## GaLaO₃ [P4/mbm, #127]
r2SCAN meta-GGA results
energy above hull: 23 meV/atom
cohesive energy: 6.00 eV/atom
density: 7.25 g/cm³
measured: GaLaO3 (perovskite, Pnma): density 7.208 g/cm³ (from unit-cell volume)

## BiAu₅Cu [P4/mmm, #123]
r2SCAN meta-GGA results
mean Bader charge (Cu): 0.44 e
mean Bader charge (Au): -0.21 e
mean Bader charge (Bi): 0.63 e